Computed values

Formula  Symmetry  Case  Method  Lattice thermal conductivity [W/(m K)]  Isotopically pure lattice thermal conductivity [W/(m K)]  Lattice thermal conductivity in 100 nm grains [W/(m K)]  Lattice thermal diffusivity [mm²/s]  Isochoric heat capacity [MJ/(m³ K)]  Heat capacity weighted anharmonic linewidth percent of frequency
wurtzite MgTe  P63mc  at 300 K  r²SCAN+rVV10  14  14  5.8  12  1.16  0.92
monoclinic La2Ta2O7F2  C2/m, no. 12  T = 600 K  r2SCAN  3.2  3.2  2.7  1.2  2.72  5.3